triclinic AgRh2F12 (P-1, No. 2); r2SCAN+rVV10 (remark: may be too low, without LO-TO splitting); highest phonon frequency 707 cm-1
cubic Ca4Ag3F12 (Im-3, No. 204); r²SCAN (remark: may be too low, without LO-TO splitting); highest phonon frequency 426 cm-1
CrZrO4 (P2/c); r2SCAN+U; highest phonon frequency 796 cm-1; mean phonon frequency 397 cm-1; Debye temperature of the mean phonon frequency 762 K; widest phonon gap 0 cm-1; zero point energy 73.9 meV/atom; isochoric specific heat at 298 K 0.527 J/(g K)
orthorhombic SrPdZn (Pnma, No. 62); r²SCAN; highest phonon frequency 167 cm-1; mean phonon frequency 106 cm-1; Debye temperature of the mean phonon frequency 203 K; widest phonon gap 0 cm-1; zero point energy 19.7 meV/atom; isochoric specific heat at 298 K 0.282 J/(g K)